Computed values

r2SCAN gives CaCu$_{2}$O$_{4}$ (space group I4$_{1}$/a, no. 88) an average on-site IFC (Ca) of 120 N/m, an average on-site IFC (Cu) of 409 N/m and an average on-site IFC (O) of 226 N/m.
r2SCAN predicts that Mn4RhS8 (space group C2/m) has an average on-site IFC (Mn) of 150 N/m, an average on-site IFC (Rh) of 191 N/m and an average on-site IFC (S) of 132 N/m.
r2SCAN gives Ca$_{2}$HfZrN$_{4}$ (space group P2/m, no. 10) an average on-site IFC (Ca) of 157 N/m, an average on-site IFC (Hf) of 269 N/m, an average on-site IFC (Zr) of 269 N/m and an average on-site IFC (N) of 182 N/m.
r2SCAN+rVV10 gives Ca$_{5}$Sb$_{2}$Te$_{2}$ (space group Cmce, no. 64) an average on-site IFC (Ca) of 63 N/m, an average on-site IFC (Sb) of 96 N/m and an average on-site IFC (Te) of 58 N/m.
r2SCAN predicts that NaSr$_{3}$RhO$_{6}$ (space group R-3c, no. 167) has an average on-site IFC (Na) of 78 N/m, an average on-site IFC (Sr) of 113 N/m, an average on-site IFC (Rh) of 559 N/m and an average on-site IFC (O) of 143 N/m.
r2SCAN gives BaBOF$_{3}$ (space group P2$_{1}$/c, no. 14) an average on-site IFC (Ba) of 101 N/m, an average on-site IFC (B) of 542 N/m, an average on-site IFC (O) of 439 N/m and an average on-site IFC (F) of 144 N/m.
r2SCAN predicts that Ba2GeO4 (space group P21/c) has an average on-site IFC (Ba) of 98 N/m, an average on-site IFC (Ge) of 589 N/m and an average on-site IFC (O) of 189 N/m.
r2SCAN+rVV10 predicts that Cu$_{3}$(SeO$_{3}$)$_{2}$F$_{2}$ (space group C2/m, no. 12) has an average on-site IFC (Cu) of 227 N/m, an average on-site IFC (Se) of 491 N/m, an average on-site IFC (O) of 250 N/m and an average on-site IFC (F) of 85 N/m.
r2SCAN predicts that InGa$_{2}$N$_{3}$ (space group Cc, no. 9) has an average on-site IFC (In) of 262 N/m, an average on-site IFC (Ga) of 280 N/m and an average on-site IFC (N) of 276 N/m.
r2SCAN predicts that Ir$_{4}$Si$_{5}$ (space group P2$_{1}$/m, no. 11) has an average on-site IFC (Ir) of 260 N/m and an average on-site IFC (Si) of 210 N/m.
r2SCAN gives Eu$_{2}$PdSi$_{3}$ (space group P6/mmm, no. 191) an average on-site IFC (Eu) of 83 N/m, an average on-site IFC (Pd) of 115 N/m and an average on-site IFC (Si) of 140 N/m.
r2SCAN predicts that BaCuTe2O7 (space group Ama2) has an average on-site IFC (Ba) of 88 N/m, an average on-site IFC (Cu) of 210 N/m, an average on-site IFC (Te) of 553 N/m and an average on-site IFC (O) of 211 N/m.